DFT results

1. orthorhombic MnRhSi (manganese rhodium silicide) (space group Pnma): r2SCAN with spin–orbit coupling magnetocrystalline anisotropy energy per unit volume 0.26 MJ/m³, magneto-crystalline anisotropy energy E$_{MCA}$ 0.069 meV per magnetic atom, μ₀H_K 0.62 T, magnetic hardness parameter κ 0.54, theoretical (BH)_max 228 kJ/m³, spin magnetization 1.07 T
2. orthorhombic Cr-Ni-Pt compound Cr$_{2}$NiPt$_{6}$ (space group Fmmm): r2SCAN with spin–orbit coupling magnetocrystalline anisotropy energy per unit volume 0.61 MJ/m³
3. tetragonal Fe-Ir-Zn compound Fe$_{2}$IrZn (space group P4/mmm): r2SCAN with spin–orbit coupling magnetocrystalline anisotropy energy per unit volume 4.77 MJ/m³, magneto-crystalline anisotropy energy E$_{MCA}$ 0.77 meV per magnetic atom, μ₀H_K 8.4 T, magnetic hardness parameter κ 1.71, theoretical (BH)_max 410 kJ/m³, spin magnetization 1.44 T
4. hexagonal Ti-Fe-Sn compound TiFe$_{6}$Sn$_{6}$ (space group P6/mmm): r2SCAN with spin–orbit coupling magnetocrystalline anisotropy energy per unit volume -1.91 MJ/m³, magneto-crystalline anisotropy energy E$_{MCA}$ -0.44 meV per magnetic atom
5. tetragonal MnAu$_{6}$Ge (manganese gold germanide) (space group I4/mmm): r2SCAN with spin–orbit coupling magnetocrystalline anisotropy energy per unit volume -1.22 MJ/m³, magneto-crystalline anisotropy energy E$_{MCA}$ -1.1 meV per magnetic atom, spin magnetization 0.36 T
6. MnRhPdZn (space group F-43m): r2SCAN with spin–orbit coupling magnetocrystalline anisotropy energy per unit volume 1.31 MJ/m³, magneto-crystalline anisotropy energy E$_{MCA}$ 0.46 meV per magnetic atom
7. orthorhombic Fe-Rh-Pt compound Fe$_{2}$Rh$_{3}$Pt$_{3}$ (space group Pmmm): r2SCAN with spin–orbit coupling magnetocrystalline anisotropy energy per unit volume 1.51 MJ/m³, magneto-crystalline anisotropy energy E$_{MCA}$ 0.53 meV per magnetic atom, μ₀H_K 4.2 T, magnetic hardness parameter κ 1.51, theoretical (BH)_max 166 kJ/m³, spin magnetization 0.91 T
8. tetragonal FeO$_{4}$Sb (space group I$\bar{4}$m2): r2SCAN with spin–orbit coupling magnetocrystalline anisotropy energy per unit volume 0.47 MJ/m³, magneto-crystalline anisotropy energy E$_{MCA}$ 0.22 meV per magnetic atom
9. monoclinic Ti-Fe-Rh compound Ti$_{3}$FeRh$_{4}$ (space group C2/m): r2SCAN with spin–orbit coupling magnetocrystalline anisotropy energy per unit volume 0.42 MJ/m³, magneto-crystalline anisotropy energy E$_{MCA}$ 0.30 meV per magnetic atom, μ₀H_K 3.2 T, magnetic hardness parameter κ 2.22, theoretical (BH)_max 21 kJ/m³, spin magnetization 0.33 T
10. KTl2MnBr6 (space group P-1): r2SCAN with spin–orbit coupling magnetocrystalline anisotropy energy per unit volume 0.19 MJ/m³, magneto-crystalline anisotropy energy E$_{MCA}$ 0.38 meV per magnetic atom, spin magnetization 0.14 T
11. tetragonal V-Pd-Ag compound V$_{3}$PdAg (space group I4mm): r2SCAN with spin–orbit coupling magnetocrystalline anisotropy energy per unit volume 0.091 MJ/m³, magneto-crystalline anisotropy energy E$_{MCA}$ 0.021 meV per magnetic atom
12. orthorhombic MnInCrO$_{4}$ (manganese indium chromium oxide) (space group Imma): r2SCAN with spin–orbit coupling magnetocrystalline anisotropy energy per unit volume 0.099 MJ/m³, magneto-crystalline anisotropy energy E$_{MCA}$ 0.026 meV per magnetic atom